Simulation summary

AlBiGaSb (P3m1, No. 156); PW91; cell volume: 128.1 Å³; number of atoms in the cell: 4